tetragonal Ge5SiN8 in I-4; PET-OMat-S (machine-learned potential); unit cell volume: 316.8 Å³; number of atoms in the cell: 28; volume per atom: 11.31 Å³